Simulation summary

Compound & Method & Formation enthalpy [eV per atom] \\
\hline
CaAl2Si2-type Mg₂BaAs₂ & r2SCAN & -1.15 \\